DFT results

Calculations on PbPo in Fm-3m with HSE06 with spin-orbit coupling yield a HSE06 band gap reduction due to spin-orbit coupling of 0.65 eV.